Simulation summary

crystal, symmetry, method, result
InTe, R3m, PET-OMAD-S+D3(BJ) (machine-learned potential), unit cell volume (hexagonal axes) 391.9 Å³; number of atoms in the cell 12
Sc₃GeN₂, C2/m, r²SCAN, unit cell volume (24 atoms) 364.6 Å³
In₄CsAs₃Se₂, C2/c, r²SCAN+rVV10, unit cell volume (Z = 16) 4997 Å³; volume per atom 31.23 Å³
SnAgCe, P6₃mc, GGA-PBEsol, unit cell volume (6 atoms) 144.5 Å³